First-principles data

triclinic Am1 F6 K1 Na1 [P-1, #2] by r2SCAN meta-GGA → me* (19° from [1−10]) 30 mₑ
triclinic B1 La1 N2 [P-1, #2] by r2SCAN meta-GGA → effective mass mn* for electrons 31° away from the a axis 1.0 mₑ, electron effective mass m* along a direction tilted 9° from the reciprocal axis b* 1.5 mₑ, effective electron mass at 31° to the c direction 4.8 mₑ